Calculated properties

## Zr4Ir7Ga6 in Im-3m
DFT (r2SCAN) results
shear modulus: 100 GPa
Young's modulus: 259 GPa
Poisson ratio: 0.29
density: 12.9 g/cm³
hydrostatic bulk modulus: 205 GPa
universal anisotropy index: 0.00

## Ag15Te25Se60 glass (at.%)
r²SCAN+rVV10 results
remark: a learned potential made the glass
harmonic heat capacity (100 K): 0.207 J/(g K)
harmonic heat capacity (150 K): 0.233 J/(g K)
harmonic heat capacity (200 K): 0.244 J/(g K)
harmonic heat capacity (250 K): 0.250 J/(g K)
harmonic heat capacity (300 K): 0.253 J/(g K)
harmonic heat capacity (400 K): 0.257 J/(g K)

## Ca4NiO6 in R-3c, temp. 300 K
r²SCAN+U results
lattice thermal conductivity within one 100 nm grain (a): 3.8 W/(m K)
lattice thermal conductivity within one 100 nm grain (b): 3.8 W/(m K)
lattice thermal conductivity within one 100 nm grain (c): 5.0 W/(m K)

## LuMo5 in P4/mmm, +1% uniaxial strain along [100], other dimensions held
DFT (r2SCAN) results
lowest optical phonon at the zone centre (negative if imaginary): 62.86 cm⁻¹